Simulation summary

HSE (33% exact exchange) defect energies in mass action run on GaP–GaAs alloy (35% GaAs) doped with Be to 10^19.25 cm⁻³ and grown at 1000 °C at anion share 0.45 finished: log₁₀ of the valence-band hole concentration in cm⁻³ = 19.25, base-10 logarithm of the compensating charge per cubic centimeter = 16.6, dopant chemical potential relative to saturation = -0.246 eV
r2SCAN, harmonic run on HfNiH3 in Cmcm finished: ratio of the frequencies just above and just below the lowest phonon gap in r2SCAN (1 for a gapless spectrum) = 3.4, highest phonon frequency calculated with r2SCAN = 1370 cm-1, lowest optical phonon frequency ω_opt(Γ) in r2SCAN (< 0 if imaginary) = 94 cm-1, Ni phonon band center from r2SCAN = 181 cm-1, single-axis r.m.s. atomic displacement √⟨u²⟩ of Ni at T = 298 K (r2SCAN meta-GGA) = 0.076 angstrom, single-axis r.m.s. atomic displacement √⟨u²⟩ of Ni at T = 0 K (r2SCAN meta-GGA) = 0.0422 angstrom
WC run on rock-salt niobium(IV) carbide in Fm-3m finished: mean density of states in a window of roughly ±0.4 eV centred on E_F = 0.347 states/eV per atom
r²SCAN run on Ag7Sb in Pmmn finished: net magnetization = 0.00 μB per atom
MACE-MPA-0 (machine-learned potential) run on MoTiN2 in P-6m2 finished: elastic stiffness c44 = 103.6 GPa, Poisson's ratio from the Hill-averaged bulk and shear moduli = 0.287, longitudinal wave speed c_L in a polycrystal = 7.790 km/s, isotropic aggregate V_S = 4.260 km/s, Debye characteristic temperature from elastic data = 661.7 K
PBE activation and segregation energies in a Korhonen-type stress, solute and void model run on copper–indium alloy (In content: 0.155%, grain size: 80 nm, boundary type: Σ5(310)) finished: base-10 logarithm of the lifetime in hours = 4.22
r²SCAN run on M'-lutetium orthotantalate finished: formation energy per atom = -3.52 eV/atom
r2SCAN+rVV10 run on IrAsTe in P213 finished: calculated band-gap energy = 1.03 eV
r2SCAN+U run on Al3CrO6 in P-1 finished: bulk elastic modulus = 250 GPa
EAM (force field) run on fluorite-type PtAl2 in Fm-3m, +1.6% biaxial strain in the (110) plane finished: energy difference ΔE with respect to the unstrained lattice = -2.733 meV/atom, mean in-plane normal stress in the tension-positive convention = -1.698 GPa
r²SCAN run on LaMn7O12 in Im-3 finished: formation energy per atom = -2.32 eV/atom
LDA run on HfAu2Ga in Fm-3m finished: atomic volume = 17.0 Å³/atom
HSE06@PBE run on sodium metaphosphate (NaPO3) in R3m finished: calculated band-gap energy = 4.64 eV
r²SCAN run on YZnPS in P3m1 finished: average sound velocity v_m = 3.54 km/s, max. P-wave velocity V_P over all directions = 6.12 km/s, lowest elastic wave velocity along any direction = 2.61 km/s, characteristic acoustic impedance of the polycrystalline material = 23.9 MRayl, Cahill's glass limit of the phonon thermal conductivity at 300 K = 0.79 W/mK
r2SCAN+U run on strontium copper tungstate (Sr2CuWO6) in I4/m finished: formation energy per atom = -2.50 eV/atom
GGA-PBEsol run on AgSn in I41/amd finished: calculated band-gap energy = 0.00 eV